## rhombohedral Y$_{5}$Sn$_{3}$N$_{8}$ (#166)
r²SCAN results
DOS within ~0.4 eV of E$_{F}$: 0.427 states/eV per atom